First-principles data

At the Boltzmann equation in r2SCAN level, La3B2N3 in P2/m shows an off-diagonal share of the lattice thermal conductivity at 300 K from r2SCAN Boltzmann transport of 4.62 % and a r2SCAN average phonon linewidth-to-frequency ratio at 300 K of 2.7 %.

According to Boltzmann equation in r2SCAN+rVV10, orthorhombic HgZn3Se4 in No. 31 has an off-diagonal share of the lattice thermal conductivity at 300 K from r2SCAN Boltzmann transport of 5.61 %, a ratio of largest to smallest principal lattice thermal conductivity at 300 K from the phonon Boltzmann equation at the r²SCAN level of 1.25, a minimum over directions of the lattice thermal conductivity κl at 300 K from r2SCAN Boltzmann transport of 2.27 W/(m·K), a mean relative phonon linewidth at 300 K (BTE, r2SCAN) of 2.43 % and a directionally averaged lattice thermal conductivity κL at 300 K from the r2SCAN phonon BTE of 2.64 W/(m·K).

At the Boltzmann equation in r2SCAN level, orthorhombic CaDy2Ta2WN6 in No. 20 shows an off-diagonal share of the lattice thermal conductivity at 300 K from r2SCAN Boltzmann transport of 0.78 %, a ratio of largest to smallest principal lattice thermal conductivity at 300 K from the phonon Boltzmann equation at the r²SCAN level of 1.37, a minimum over directions of the lattice thermal conductivity κl at 300 K from r2SCAN Boltzmann transport of 21.84 W/(m·K), a mean relative phonon linewidth at 300 K (BTE, r2SCAN) of 0.37 % and an average lattice thermal conductivity at 300 K (r2SCAN) of 26.7 W/(m·K).

According to Boltzmann equation in r2SCAN, Sc3AlO6 in R-3 has an off-diagonal share of the lattice thermal conductivity at 300 K from r2SCAN Boltzmann transport of 4.49 %, a ratio of largest to smallest principal lattice thermal conductivity at 300 K from the phonon Boltzmann equation at the r²SCAN level of 1.13, a minimum over directions of the lattice thermal conductivity κl at 300 K from r2SCAN Boltzmann transport of 16.11 W/(m·K), a r2SCAN average phonon linewidth-to-frequency ratio at 300 K of 1.1 % and a directionally averaged lattice thermal conductivity κL at 300 K from the r2SCAN phonon BTE of 17.51 W/(m·K).

According to Boltzmann equation in r2SCAN, monoclinic Zn5Ga12O2N14 in No. 6 has an off-diagonal share of the lattice thermal conductivity at 300 K from r2SCAN Boltzmann transport of 1.28 % and a r2SCAN average phonon linewidth-to-frequency ratio at 300 K of 0.6 %.

At the Boltzmann equation in r2SCAN level, GaAl3As4 in P3m1 shows an off-diagonal share of the lattice thermal conductivity at 300 K from r2SCAN Boltzmann transport of 0.00 %, a ratio of largest to smallest principal lattice thermal conductivity at 300 K from the phonon Boltzmann equation at the r²SCAN level of 1.49, a minimum over directions of the lattice thermal conductivity κl at 300 K from r2SCAN Boltzmann transport of 35.69 W/(m·K), a mean relative phonon linewidth at 300 K (BTE, r2SCAN) of 0.30 % and an average lattice thermal conductivity at 300 K (r2SCAN) of 47.4 W/(m·K).

According to Boltzmann equation in r2SCAN, cuspidine-type Gd4Ga2O9 has an off-diagonal share of the lattice thermal conductivity at 300 K from r2SCAN Boltzmann transport of 20.24 % and a r2SCAN average phonon linewidth-to-frequency ratio at 300 K of 3.3 %.

Experiment gives Te (P3121) a thermal conductivity of 2.35 W/(m K) (300 K). At the Boltzmann equation in r2SCAN+rVV10 level, trigonal Te shows an off-diagonal share of the lattice thermal conductivity at 300 K from r2SCAN Boltzmann transport of 2.61 %, a ratio of largest to smallest principal lattice thermal conductivity at 300 K from the phonon Boltzmann equation at the r²SCAN level of 2.11, a minimum over directions of the lattice thermal conductivity κl at 300 K from r2SCAN Boltzmann transport of 1.18 W/(m·K), a mean relative phonon linewidth at 300 K (BTE, r2SCAN) of 2.13 % and a directionally averaged lattice thermal conductivity κL at 300 K from the r2SCAN phonon BTE of 1.62 W/(m·K).